compound & symmetry & method & bulk modulus B [GPa] \\
\hline
Y3MnC3 & Cmcm & DFT (r2SCAN) & 120 \\